Computed values

According to r2SCAN, rhombohedral In3AgK2F12 (R-3m) has a minimum indium–fluorine bond distance d_min of 2.02 Å, a minimum silver–fluorine bond distance d_min of 2.59 Å and a minimum potassium–fluorine bond distance d_min of 2.62 Å.

At the r2SCAN+U+rVV10 level, BaCoBr4 (I41/amd) shows a minimum cobalt–bromine bond distance d_min of 2.41 Å and a minimum barium–bromine bond distance d_min of 3.26 Å.

According to r2SCAN+U, orthorhombic Pd3CoO6 (Cmmm) has a minimum palladium–oxygen bond distance d_min of 1.95 Å and a minimum cobalt–oxygen bond distance d_min of 2.15 Å.

At the r2SCAN level, hexagonal Cu2Hf (P6/mmm) shows a closest Cu–Cu contact distance of 2.44 Å and a minimum hafnium–copper bond distance d_min of 2.83 Å.

According to r2SCAN+rVV10, trigonal ZrNaRbCl6 (P-31c) has a minimum zirconium–chlorine bond distance d_min of 2.48 Å, a minimum sodium–chlorine bond distance d_min of 2.76 Å and a minimum rubidium–chlorine bond distance d_min of 3.23 Å.

At the r2SCAN+U level, trigonal OsNiHgO6 (P312) shows a minimum osmium–oxygen bond distance d_min of 1.86 Å, a minimum nickel–oxygen bond distance d_min of 2.01 Å and a minimum mercury–oxygen bond distance d_min of 2.34 Å.

According to r2SCAN+U+rVV10, trigonal Mn2IBr2F (P3m1) has a minimum manganese–fluorine bond distance d_min of 2.31 Å, a minimum manganese–bromine bond distance d_min of 2.70 Å and a minimum manganese–iodine bond distance d_min of 2.83 Å.

According to r2SCAN+rVV10, orthorhombic KPSeS2 (Immm) has a minimum phosphorus–sulfur bond distance d_min of 1.98 Å, a minimum phosphorus–selenium bond distance d_min of 2.30 Å and a minimum potassium–sulfur bond distance d_min of 3.40 Å.

According to r2SCAN+U, monoclinic NbNiCsO2F4 (C2) has a minimum niobium–oxygen bond distance d_min of 1.78 Å, a minimum nickel–fluorine bond distance d_min of 1.99 Å, a minimum nickel–oxygen bond distance d_min of 1.99 Å, a minimum niobium–fluorine bond distance d_min of 2.00 Å and a minimum cesium–fluorine bond distance d_min of 3.11 Å.

According to r2SCAN, cubic Mg4P6N12Te (I-43m) has a minimum phosphorus–nitrogen bond distance d_min of 1.63 Å, a minimum magnesium–nitrogen bond distance d_min of 2.07 Å and a minimum magnesium–tellurium bond distance d_min of 2.73 Å.

According to r2SCAN, orthorhombic Mo4Nb3Ti (Pmmm) has a minimum niobium–molybdenum bond distance d_min of 2.74 Å and a minimum titanium–molybdenum bond distance d_min of 2.77 Å.

At the r2SCAN+rVV10 level, tetragonal AlAsS4 (I-4) shows a minimum arsenic–sulfur bond distance d_min of 2.18 Å and a minimum aluminum–sulfur bond distance d_min of 2.26 Å.

According to r2SCAN, orthorhombic RuZnCuO4 (Imma) has a minimum copper–oxygen bond distance d_min of 1.95 Å, a minimum zinc–oxygen bond distance d_min of 1.96 Å and a minimum ruthenium–oxygen bond distance d_min of 2.00 Å.

According to r2SCAN+U, Zn2FeV3O11 (P-1) has a minimum vanadium–oxygen bond distance d_min of 1.63 Å, a minimum iron–oxygen bond distance d_min of 1.90 Å and a minimum zinc–oxygen bond distance d_min of 1.96 Å.

At the r2SCAN level, Hf4Ge2CN (P-3m1) shows a minimum hafnium–nitrogen bond distance d_min of 2.25 Å, a minimum hafnium–carbon bond distance d_min of 2.27 Å and a minimum hafnium–germanium bond distance d_min of 2.82 Å.

At the r2SCAN level, tetragonal Zn4AuAg3 (I4/mmm) shows a minimum silver–zinc bond distance d_min of 2.72 Å and a minimum gold–zinc bond distance d_min of 2.72 Å.

According to r2SCAN, monoclinic lithium hexafluorozirconate (Li2ZrF6) (C2/c) has a minimum lithium–fluorine bond distance d_min of 1.84 Å and a minimum zirconium–fluorine bond distance d_min of 2.02 Å.

At the r2SCAN+U level, cubic V2SiO4 (Fd-3m) shows a minimum silicon–oxygen bond distance d_min of 1.65 Å and a minimum vanadium–oxygen bond distance d_min of 2.14 Å.

According to r2SCAN+rVV10, rhombohedral NpLi2KBr6 (R3) has a minimum lithium–bromine bond distance d_min of 2.67 Å, a minimum neptunium–bromine bond distance d_min of 2.91 Å and a minimum potassium–bromine bond distance d_min of 3.14 Å.

At the r2SCAN+rVV10 level, triclinic CuC6H8O4·2H2O (P-1) shows a minimum hydrogen–oxygen bond distance d_min of 0.99 Å, a minimum hydrogen–carbon bond distance d_min of 1.09 Å, a minimum carbon–oxygen bond distance d_min of 1.24 Å and a minimum copper–oxygen bond distance d_min of 1.93 Å.

According to r2SCAN, monoclinic Sn2CoCa2 (C2/m) has a minimum cobalt–tin bond distance d_min of 2.62 Å and a minimum calcium–tin bond distance d_min of 3.19 Å.

At the r2SCAN level, CuNbTe2 (P21/m) shows a closest Cu–Cu contact distance of 2.51 Å, a minimum copper–tellurium bond distance d_min of 2.59 Å and a minimum niobium–tellurium bond distance d_min of 2.78 Å.

According to r2SCAN+rVV10, triclinic C11H20Cl3GaN2 (P-1) has a minimum hydrogen–carbon bond distance d_min of 1.09 Å, a minimum nitrogen–carbon bond distance d_min of 1.35 Å, a closest C–C contact distance of 1.37 Å, a minimum gallium–carbon bond distance d_min of 1.99 Å and a minimum gallium–chlorine bond distance d_min of 2.19 Å.

According to r2SCAN+U+rVV10, monoclinic CrNa3Rb3Br8 (C2/m) has a minimum chromium–bromine bond distance d_min of 2.60 Å, a minimum sodium–bromine bond distance d_min of 2.95 Å and a minimum rubidium–bromine bond distance d_min of 3.34 Å.

According to r2SCAN+rVV10, orthorhombic In3LiCl4 (Pmn2_1) has a minimum lithium–chlorine bond distance d_min of 2.33 Å and a minimum indium–chlorine bond distance d_min of 2.76 Å.

At the r2SCAN level, trigonal Al2WV3C2 (P3m1) shows a minimum vanadium–carbon bond distance d_min of 2.01 Å, a minimum tungsten–carbon bond distance d_min of 2.11 Å and a minimum vanadium–aluminum bond distance d_min of 2.72 Å.

According to r2SCAN+rVV10, FrTl3Br4 (Cmmm) has a minimum thallium–bromine bond distance d_min of 3.26 Å and a minimum francium–bromine bond distance d_min of 3.53 Å.

According to r2SCAN+rVV10, tetragonal MgRb2I2Cl2 (I4/mmm) has a minimum magnesium–chlorine bond distance d_min of 2.55 Å, a minimum magnesium–iodine bond distance d_min of 2.92 Å and a minimum rubidium–chlorine bond distance d_min of 3.44 Å.

At the r2SCAN level, tetragonal Ir2RuCo (P4/mmm) shows a minimum cobalt–iridium bond distance d_min of 2.60 Å and a minimum ruthenium–iridium bond distance d_min of 2.68 Å.

At the r2SCAN level, sibirskite (CaBO3H) shows a minimum hydrogen–oxygen bond distance d_min of 1.01 Å, a minimum boron–oxygen bond distance d_min of 1.36 Å and a minimum calcium–oxygen bond distance d_min of 2.32 Å.

According to r2SCAN, RbEr(SeO3)Cl2 (P21/c) has a minimum selenium–oxygen bond distance d_min of 1.67 Å, a minimum erbium–oxygen bond distance d_min of 2.26 Å, a minimum erbium–chlorine bond distance d_min of 2.61 Å and a minimum rubidium–oxygen bond distance d_min of 3.00 Å.

According to r2SCAN+rVV10, orthorhombic LaSeCl (Pnma) has a minimum lanthanum–chlorine bond distance d_min of 2.93 Å and a minimum lanthanum–selenium bond distance d_min of 3.08 Å.